We ran r2SCAN on FeIr4CuGa2 [P4/mmm, no. 123] and found that its average volume per atom is 13 A^3/atom. When LiTiPtGa [P6_3mc, no. 186] is calculated with HSE06, the average volume per atom is 15 A^3/atom. When GeSi2C2Sn [P3m1] (+1.8% shear strain between [1-100] and [11-20]) is calculated with PBEsol (remark: doubtful: the k-mesh, or the interpolation on it, may be too coarse), the e-ph coupling constant is 0.336. We ran LDA on K3In2Br5 [I4/mmm] and found that its CBM effective mass is 0.28 m_0. We ran r2SCAN+rVV10 shifted to the HSE06 gap on C8H10I2 [C2/c, no. 15] and found that its refractive index extrapolated to infinite wavelength is 1.82, its ε_inf is 3.31, its n at 589 nm is 1.86, its long-wavelength refractive-index anisotropy is 0.167, its 589 nm birefringence is 0.193 and its reciprocal dispersive power is 26. We ran r2SCAN on La2Ni16In [R3m, no. 160] and found that its μ0M is 0.30 T and its spin polarisation at the Fermi level is -61 %. We ran r2SCAN on the Nb2PtGa3 (10-11) surface [P6_3/mmc, no. 194] (terminated by 2 Ga over Pt and, on the other side, terminated by Nb over NbGa) and found that its average surface energy of the two slab faces is 1.91 J/m^2 and its average of the principal surface stresses (mean of both faces, tension positive) is 3.2 N/m. When As2Te2O9 [Cc, no. 9] is calculated with r2SCAN (remark: signs depend on the cell's orientation), the linear electro-optic coefficient r11 is -0.72 pm/V, the linear electro-optic coefficient r13 is 0.50 pm/V, the linear electro-optic coefficient r51 is -0.49 pm/V and the linear electro-optic coefficient r42 is -0.07 pm/V. We ran r2SCAN on Li2SrNpSe4 [P2/m, no. 10] and found that its average volume per atom is 25 A^3/atom. We ran LDA on Cd4ZnSTe4 [R3m, no. 160] (-1% biaxial strain in the (11-20) plane) and found that its elastic strain energy is 1.545 meV/atom and its avg. in-plane stress (+ = tension) is -0.809 GPa. When AuGaAl [P4/nmm, no. 129] is calculated with r2SCAN, the ε″ (interband, 3 eV) is 19 and the ε″ (interband, 5 eV) is 5.7. When Ca2Ag5Zn4 [Fmmm, no. 69] is calculated with r2SCAN, the formation enthalpy is -0.2 eV/atom. We ran r2SCAN+SOC on Ba2AlTe4 [P2_1/m, no. 11] (remark: The undoped crystal's own electrons and holes change the coefficient by 10 μV/K or more up to 10²⁰ per cm³ at 300 K, up to 10²¹ at 600 K and up to 10²¹ at 900 K, and the second set's often at heavier doping and lower temperature too. Those values, of which some even have their sign reversed, hang on the overlap, and on giving electrons and holes the same relaxation time. r2SCAN can close a real gap. HSE06 gives these bands no gap) and found that its undoped electrical conductivity normalised by relaxation time τ (third principal axis, 300 K) is 0.18 ×10¹⁸ per Ω m s, its undoped electrical conductivity normalised by relaxation time τ (third principal axis, 600 K) is 0.18 ×10¹⁸ per Ω m s and its undoped electrical conductivity normalised by relaxation time τ (third principal axis, 900 K) is 0.19 ×10¹⁸ per Ω m s. When Ba2Cu2US5 [C2/m, no. 12] (at 300 K) is calculated with r2SCAN, the cutoff frequency for 50% of the phonon heat transport in 100 nm grains is 49 cm-1 and the cutoff frequency for 90% of the phonon heat transport in 100 nm grains is 100 cm-1. When Ti3MoAl2C2 [P3m1, no. 156] is calculated with OFR2, the average volume per atom is 13 A^3/atom. Experiment gives Nb3Ag (phase not stated) a band gap of 0 eV (a metal, no gap). When Nb3Ag [Cmmm] is calculated with r2SCAN, the calculated band gap is 0.0 eV.